First-principles data

We ran r²SCAN with HSE06 band edges on the ReO$_{3}$–6H-SiC (000$\bar{1}$) interface (remark: this method failed its lab check) and found that its n-SBH is 1.48 eV and its p-SBH is 1.43 eV.

When spinel MnIn$_{2}$O$_{4}$ is calculated with r²SCAN+U, the mean onsite force constant of the manganese atoms is 134 N/m, the mean onsite force constant of the indium atoms is 279 N/m and the mean onsite force constant of the oxygen atoms is 175 N/m.

We ran DFT (r2SCAN) on the (0001) surface of EuZnGe (P63/mmc) (ending in half a plane of Eu over ZnGe) and found that its surface energy is 1.07 J/m^2.

We ran hybrid DFT (HSE06) on Hf$_{2}$Rh$_{5}$P (Pbam) and found that its bandgap calculated with spin–orbit coupling (SOC) is 0.00 eV.

We ran SevenNet-0 (machine-learned potential) on Ti$_{5}$RuFe$_{4}$ (P4/mmm) and found that its formation enthalpy is -0.52 eV per atom.

When amorphous Ge33As17Te50 is calculated with r²SCAN+rVV10 (remark: a learned potential made the glass), the harmonic phonon specific heat at 500 K is 0.245 J/(g K) and the harmonic phonon specific heat at 600 K is 0.246 J/(g K).

We ran DFT (r2SCAN) on Mg7Si8O22(O2) (C2/m) and found that its vibrational Helmholtz energy A$_{vib}$ at 50 K is 93 meV atom⁻¹, its vibrational Helmholtz energy A$_{vib}$ at 100 K is 93 meV atom⁻¹, its vibrational Helmholtz energy A$_{vib}$ at 200 K is 87 meV atom⁻¹, its vibrational Helmholtz energy A$_{vib}$ at 298 K is 76 meV atom⁻¹, its vibrational Helmholtz energy A$_{vib}$ at 600 K is 11 meV atom⁻¹ and its vibrational Helmholtz energy A$_{vib}$ at 1000 K is -127 meV atom⁻¹.

When BaCuSeO$_{6}$ (P312) (with the lattice vectors of BaCuTeO$_{6}$) is calculated with DFT (r2SCAN), the mean nearest-neighbour (NN) spacing is 1.934 Å and the ⟨d$_{NN}$⟩ (Se site, 6-fold coordination) is 1.812 Å.

When CsCl-type CaPd is calculated with PET-OMAD-S (machine-learned potential), the bulk modulus is 60 GPa.

We ran r²SCAN+U on a random mixed crystal of (V$_{x}$Ti$_{1-x}$)$_{2}$O$_{3}$ (x = 0.75) (C2/c) and found that its volume is 10.3 Å³ per atom.

When pyrite-type palladium diarsenide is calculated with DFT (r2SCAN), the average phonon frequency of the Pd atoms is 173 cm⁻¹ and the average phonon frequency of the As atoms is 189 cm⁻¹.

When B$_{4}$AsP$_{3}$ (P$\bar{4}$3m) is calculated with DFT (PBEsol) (remark: doubtful), the orientationally averaged electronic relative permittivity ε$_{r}$,∞ is 9.526, the directionally averaged lattice thermal conductivity κ$_{L}$ at 300 K is 331.5 W/m·K, the directionally averaged lattice thermal conductivity at 300 K without isotope scattering is 352.7 W/m·K and the long-wavelength index of refraction (isotropic average) is 3.087.

When CoIr$_{2}$ (Immm) is calculated with DFT (r2SCAN), the bulk modulus is 300 GPa.

When B4 magnesium monosulfide is calculated with hybrid DFT (HSE06), the calculated band gap is 4.59 eV.

We ran DFT (r2SCAN) on CaSnGe$_{2}$O$_{6}$ (C2/c) and found that its valence-band hole effective mass at an angle of 4° to c is 1.1 m0, its m*$_{h}$,b is 1.1 m0 and its effective mass of holes at 4° to the bc-plane normal is 2.3 m0.

We ran DFT (r2SCAN) on ReCoB (Pnma) and found that its Re ε$_{r}$ at 633 nm wavelength is -3.0 and its absorptive part ε$_{2}$ of the complex permittivity for 633 nm light is 38.